{"compound": "antiperovskite Ca3PbO", "space_group": "Pm-3m", "method": "MACE-MPA-0 (machine-learned potential)", "unit cell volume [Å³]": 118.1, "number of formula units Z": 1}
{"compound": "AgAlTe2", "space_group": "I-42d", "method": "r²SCAN", "unit cell volume (16 atoms) [Å³]": 491.4}
{"compound": "tetragonal Hf5MoFe4", "space_group": "P4/mmm", "method": "PET-OMat-S (machine-learned potential)", "unit cell volume [Å³]": 159.9, "number of atoms in the cell": 10}
{"compound": "orthorhombic Fe2Co3Ni3", "space_group": "Pmmm", "method": "EAM (force field)", "unit cell volume (8 atoms) [Å³]": 89.40}
{"compound": "monoclinic SrMnSi2O6", "space_group": "C2/c", "method": "PBE+U", "unit cell volume [Å³]": 501.6, "number of atoms in the cell": 40, "volume per atom [Å³]": 12.54}
{"compound": "orthorhombic ZrHf2SiO8", "space_group": "Pmmm", "method": "r²SCAN", "unit cell volume [Å³]": 138.4, "number of atoms in the cell": 12, "volume per atom [Å³]": 11.54}
{"compound": "tetragonal SrIr3Sn4", "space_group": "P4/mmm", "method": "r²SCAN", "unit cell volume (8 atoms) [Å³]": 176.2}
{"compound": "orthorhombic ordered Zr0.5Ti0.5O2", "space_group": "Pmc2_1", "method": "PET-OMat-S+D3(BJ) (machine-learned potential)", "unit cell volume [Å³]": 153.6, "number of atoms in the cell": 12}